Sn2ZrSe4 in No. 166 was studied in r2SCAN+rVV10, where its volume of the unit cell (hexagonal axes) equals 581.9 Å³, its number of atoms in the cell equals 21 and its volume per atom equals 27.71 Å³.

Within SevenNet-0 (machine-learned potential), Sb3O7F in No. 65 is found to have a cell volume of 273.9 Å³ and a number of atoms in the cell of 22.

Within HSE06+D3, ThO2 in Fm-3m is found to have a cell volume of 170.3 Å³ and a number of formula units Z of 4.

Within r²SCAN, TlCdZnAgS4 in No. 5 is found to have a volume of the conventional unit cell (16 atoms) of 382.3 Å³.

Within r²SCAN, ZnSnN2 in P3m1 is found to have a cell volume V (4 atoms) of 48.68 Å³.

Within MACE-MPA-0 (a learned potential that was trained on PBE), at its own relaxed structure and not DFT's, Sc2Al in P63/mmc is found to have a volume of the unit cell of 127.4 Å³, a number of atoms in the cell of 6 and a volume per atom of 21.24 Å³.

MgCu2-type Al2Lu was studied in vdW-DF-cx, where its cell volume V equals 454.8 Å³ and its number of atoms in the cell equals 24.

In6AsSb5 in No. 8 was studied in PET-MAD-S 1.6 (machine-learned potential), where its unit cell volume equals 810.7 Å³, its number of atoms in the cell equals 24 and its volume per atom equals 33.78 Å³.

La4Si2TeS in No. 166 was studied in r2SCAN+rVV10, where its conventional cell volume (hexagonal axes) equals 723.6 Å³ and its number of formula units Z equals 3.

SnSi5Ge6 in No. 21 was studied in PBEsol, where its unit cell volume (24 atoms) equals 539.1 Å³.

SnGeSeTe in No. 6 was studied in LDA, where its unit cell volume (8 atoms) equals 210.6 Å³ and its volume per atom equals 26.32 Å³.

AlLu2Y3O9 in No. 157 was studied in r²SCAN, where its unit cell volume (Z = 1) equals 194.5 Å³.

MnCoYO5 in No. 14 was studied in r2SCAN+U, where its conventional cell volume (Z = 4) equals 331.8 Å³ and its volume per atom equals 10.37 Å³.

HfCoSi in R-3m was studied in SevenNet-l3i5 (machine-learned potential), where its volume of the conventional unit cell (hexagonal axes) equals 294.0 Å³, its number of atoms in the cell equals 18 and its volume per atom equals 16.33 Å³.

Fe3HgC in Pm-3m was studied in PET-OMat-S (machine-learned potential), where its unit-cell volume (5 atoms) equals 59.21 Å³.

Within r²SCAN, GaBaGeSi4 in No. 62 is found to have a cell volume V of 591.9 Å³ and a number of atoms in the cell of 28.